Calculated properties

Crystal, Space group, System, Theory, Mean atomic volume [Å^3/atom]
lithium calcium manganese fluoride (LiCaMnF6), No. 15, -, r2SCAN+U, 12.3
Pt-Pd-Cu compound Pt4PdCu4, No. 139, -, r2SCAN, 13.7
Zr3C2Br2, No. 164, -, r2SCAN, 18.5
HfMnZn2, P63mc, -, r2SCAN, 15.7
In2SbAs, No. 115, uniaxial strain ε = -1% along [110], r2SCAN, 31.8
mercury arsenide (HgAs2), No. 98, -, r2SCAN+rVV10, 25.3
Mo-Co-Cu compound Mo2Co3Cu, No. 187, -, MACE-MPA-0 (machine-learned potential), 12.7
rhodium fluoride (Rh3F4), No. 2, -, r2SCAN, 12.3
Ta-Nb-Pd compound Ta2NbPd, No. 123, -, r2SCAN, 17.2
lead tin selenide (Pb3Sn2Se5), No. 139, under biaxial strain of +0.5% in the (001) plane, PBEsol, 27.8
In3GaAs2Sb2, Pmm2, -, r2SCAN+D4, 29.9
Al4CN2S, No. 121, -, PBEsol, 12.6